Simulation summary

When Mn₄P in Pm3̄m is calculated with DFT (PBE) (remark: not the ground state), the unit cell volume (Z = 1) is 80.09 Å³. When Ga₂WN₄ in Pmn2₁ is calculated with r2SCAN meta-GGA, the cell volume V (14 atoms) is 161.4 Å³. When Nb2WZrSe8 in Imm2 is calculated with DFT-LDA, the unit-cell volume is 517.2 Å³ and the number of formula units Z is 2. When TlZnRhI₆ in P312 is calculated with revPBE0, the volume of the conventional unit cell is 363.6 Å³, the number of formula units Z is 1 and the volume per atom is 40.40 Å³. When ordered Hf₀.₅Zr₀.₅Pt in P4mm is calculated with PET-OMat-S (machine-learned potential), the cell volume (4 atoms) is 76.97 Å³. We ran GFN1-xTB (tight binding) on TiS₂ in P6₃/mmc and found that its cell volume V (Z = 2) is 102.4 Å³ and its volume per atom is 17.07 Å³. We ran DFT (PBEsol) on HgTe in F4̄3m and found that its unit cell volume (8 atoms) is 275.9 Å³. We ran DFT-LDA on NaSrSb in F4̄3m and found that its cell volume V is 414.8 Å³, its number of formula units Z is 4 and its volume per atom is 34.57 Å³. We ran DFT (PBEsol) on Sc4Zr2Al2ON in I4/mmm and found that its unit cell volume (Z = 2) is 332.7 Å³ and its volume per atom is 16.64 Å³. We ran DFT-LDA on ZrMoSiN in R3m and found that its unit cell volume (hexagonal axes) is 164.5 Å³ and its number of atoms in the cell is 12. When CdO in Fm-3m is calculated with rev-vdW-DF2, the unit cell volume is 106.7 Å³ and the number of atoms in the cell is 8. We ran DFT (PBEsol) on Ta₂W₂Mo in Fmm2 and found that its volume of the unit cell (Z = 4) is 326.5 Å³. When PTeAsSe₂ in Cm is calculated with PET-OMat-S+D3(BJ) (machine-learned potential), the cell volume is 470.4 Å³ and the number of atoms in the cell is 20. When Ca₂AcUO₆ in R3 is calculated with r2SCAN+U, the unit cell volume (hexagonal axes, 30 atoms) is 479.4 Å³. When RbAgSe in P4/nmm is calculated with DFT (PBEsol), the unit cell volume (6 atoms) is 162.2 Å³. We ran DFT (PBEsol) on YAg₂Al₂ in Fmmm and found that its unit-cell volume (Z = 4) is 391.5 Å³ and its volume per atom is 19.57 Å³. We ran r2SCAN meta-GGA on CsCl-type LuHg in Pm3̄m and found that its unit-cell volume is 47.57 Å³, its number of formula units Z is 1 and its volume per atom is 23.78 Å³. We ran r2SCAN meta-GGA on BaSrZr₂O₆ in I4̄2m and found that its cell volume is 287.8 Å³, its number of formula units Z is 2 and its volume per atom is 14.39 Å³. We ran r2SCAN meta-GGA on Ag₂Pb in Fm3̄m and found that its conventional cell volume is 293.9 Å³ and its number of atoms in the cell is 12. We ran r2SCAN meta-GGA on GdZn₃P₃ in P6₃/mmc and found that its unit cell volume (Z = 2) is 273.4 Å³. When In₅GaAsPSb₄ in Cm is calculated with PET-MAD-S 1.6 (machine-learned potential), the cell volume is 746.3 Å³ and the number of formula units Z is 2. We ran PET-MAD-S 1.6 (machine-learned potential) on HfScN₂ in P4/mmm and found that its cell volume is 45.76 Å³ and its number of atoms in the cell is 4. When WZr₄C₅ in R3̄m is calculated with SevenNet-0 (machine-learned potential), the unit cell volume (hexagonal axes, Z = 3) is 376.1 Å³ and the volume per atom is 12.54 Å³. We ran r2SCAN meta-GGA on B2 CsF and found that its cell volume is 48.02 Å³, its number of atoms in the cell is 2 and its volume per atom is 24.01 Å³. We ran r2SCAN+U on NaFeZr₂F₁₁ in C2/m and found that its unit cell volume is 433.5 Å³ and its number of formula units Z is 2. When ScZrCo₂ in P4/mmm is calculated with r2SCAN meta-GGA, the volume of the conventional unit cell is 64.36 Å³ and the number of atoms in the cell is 4. When YBi₂O₄Cl in P4/mmm is calculated with HSE06+D3, the volume of the conventional unit cell (8 atoms) is 127.4 Å³. When InRe₃Se₄Br₂ in C2/m is calculated with r2SCAN+rVV10, the volume of the unit cell is 989.6 Å³ and the number of formula units Z is 4. We ran r2SCAN meta-GGA on Ti₂CoNi in P4/mmm and found that its conventional cell volume (Z = 1) is 53.44 Å³. We ran r2SCAN+SOC on AgHg₂GaS₄ in I4̄2m and found that its volume of the unit cell (Z = 2) is 377.3 Å³ and its volume per atom is 23.58 Å³. When ordered Mg₀.₅Zn₀.₅SnO₃ in R3 is calculated with DFT (PBEsol), the unit cell volume (hexagonal axes, 30 atoms) is 341.9 Å³ and the volume per atom is 11.40 Å³. We ran DFT (PBEsol) on WMoO₆ in P4mm and found that its unit cell volume is 111.5 Å³ and its number of formula units Z is 1.